At the r2SCAN+rVV10 level, the (100) surface of Bi4InS7 (space group Cm) (ending in half a plane of Bi over S and S and, on the other side, ending in half a plane of Bi over S) shows a mean surface energy of 0.33 J/m² and a mean tensile surface stress averaged over directions of 0.7 N/m.
At the DFT-r2SCAN level, the (100) surface of LaCr2Si2C (space group P4/mmm) (ending in CrSi2 over LaCrC and, on the other side, ending in LaCrC over CrSi2) shows a mean surface energy of 1.62 J/m² and a mean tensile surface stress averaged over directions of 2.1 N/m.
At the DFT-r2SCAN level, the (011) face of Ag2 Fe1 S4 Si1 (space group Pc, no. 7) (outermost layer a half layer of Ag, subsurface Ag and S and, on the other side, outermost layer a half layer of Ag, subsurface S) shows a mean surface energy of 0.35 J/m² and a mean tensile surface stress averaged over directions of 0.1 N/m.
According to DFT-r2SCAN, the (001) face of Au11 Mn3 (space group C2/m, no. 12) (outermost layer Au, subsurface Au, Mn, Au, Au, Au, Au, Mn, Au, Au, Au and Mn and, on the other side, outermost layer Au, subsurface Au, Mn, Au, Au, Au and Mn) has a mean surface energy of 1.19 J/m² and a mean tensile surface stress averaged over directions of 1.3 N/m.
According to DFT-r2SCAN, the (010) face of F5 S1 V1 Zn1 (space group P-1, no. 2) (outermost layer S, subsurface 2 F and, on the other side, outermost layer 3 F, subsurface V) has a mean surface energy of 0.33 J/m² and a mean tensile surface stress averaged over directions of 0.3 N/m.
According to DFT-r2SCAN, the (110) face of Ge3 La4 (space group I-43d, no. 220) (outermost layer a half layer of Ge, subsurface LaGe) has a mean surface energy of 1.08 J/m² and a mean tensile surface stress averaged over directions of 0.0 N/m.
According to r2SCAN+U, the (110) surface of Ba2FeGe2O7 (space group P-421m) (ending in Ba over 2 O and, on the other side, ending in GeO over 2 O) has a mean surface energy of 0.90 J/m², an empty surface states below conduction bottom of 0.51 eV and a mean tensile surface stress averaged over directions of -0.1 N/m.
At the DFT-r2SCAN level, the (001) face of Mg1 Mo2 Si2 (space group P4/mbm, no. 127) (outermost layer MgSi2, subsurface 2 Mo and, on the other side, outermost layer 2 Mo, subsurface MgSi2) shows a mean surface energy of 3.05 J/m² and a mean tensile surface stress averaged over directions of 1.2 N/m.